Al$_{4}$CoCu$_{3}$ in P4/mmm
functional: r²SCAN
total spin moment: 0.00 μB/formula unit

F$_{2}$Li$_{2}$Mg$_{3}$N$_{5}$O$_{3}$Ti$_{5}$ in P4/mmm
functional: r²SCAN+rVV10
total spin moment: 0.00 μB/formula unit

Fe2Si in P-3m1
functional: DFT-LDA
remark: other calculations of this phase find no net moment
total spin moment: 1.92 μB/formula unit

Fe$_{5}$Pd in P-3m1
functional: GGA-PBEsol
total spin moment: 13.21 μB/formula unit